{"compound": "PdLi", "space_group": "R3̄m", "method": "PBEsol", "unit cell volume (hexagonal axes) [Å³]": 80.97, "number of atoms in the cell": 6}
{"compound": "SnIn₂Ti", "space_group": "P2/m", "method": "r2SCAN", "volume of the unit cell [Å³]": 1802, "number of atoms in the cell": 80}
{"compound": "Ba4PbSeI2", "space_group": "P2/m", "method": "SevenNet-0 (machine-learned potential)", "unit cell volume [Å³]": 371.7, "number of atoms in the cell": 8}
{"compound": "AlHg₈Si₂AsTe₁₆", "space_group": "P4̄", "method": "r2SCAN+rVV10", "unit-cell volume (Z = 1) [Å³]": 903.3}